1. GeSi5 in I-4m2, #119, uniaxial [001] strain of -2.4%: PBEsol on HSE06 bands+SOC (remark: doubtful) one-third of the trace of the electron mobility tensor at 300 K 1992 cm²/Vs, electron mobility parallel to the applied stress at 300 K 396.2 cm²/Vs, μ_n (⊥ stress, avg., 300 K) 2790 cm²/Vs, directionally averaged hole mobility at 300 K 6758 cm²/Vs, hole mobility along the stress direction at 300 K 6773 cm²/Vs, average μ_h normal to the stress axis at 300 K 6751 cm²/Vs